- Cs₂RuOsC₆N₆ (space group Fm-3m): r²SCAN+rVV10 density 4.24 g/cm³, energy above competing phases -18 meV/atom, cohesive energy 6.00 eV/atom
- CoTiSi (space group P-62m): r²SCAN+rVV10 formation energy -0.76 eV/atom
- AgKCO₃ (space group Ibca): r²SCAN+D3(BJ)-ATM formation energy -1.46 eV/atom
- ZnO (space group I4/m): DFT (r2SCAN) electron density of states mass 0.27 m_e, effective density of conduction states at 300 K 3.5e+18 per cm³, distance to the next conduction band 4.63 eV, hole mass 1.7 m_e, hole density of states mass 2.7 m_e, effective density of valence states at 300 K 1.1e+20 per cm³ [lab value: ZnO (P63mc): hole mass 0.59 m_e (overall value)]
- Cu₉ZrHf₂ (space group R-3m): DFT (r2SCAN) magnetic moment 0.08 μB/atom
- Ga₅CoY₃ (space group P-62m): DFT (r2SCAN) states at the Fermi level 0.33 per eV per atom
- SnAgF₆ (space group P-1), evaluated at temperature T = 300 K: DFT (r2SCAN) frequency below which heat is carried (50%) 43 cm-1, frequency below which heat is carried (90%) 199 cm-1
- In₂GeSe (space group I-42d), point defect Ge(In), growth conditions giving the lowest defect formation energy: r²SCAN+rVV10 with HSE06 band edges formation energy with Fermi level at valence band top (charge +1) 0.39 eV, formation energy with Fermi level at valence band top (charge 0) 0.87 eV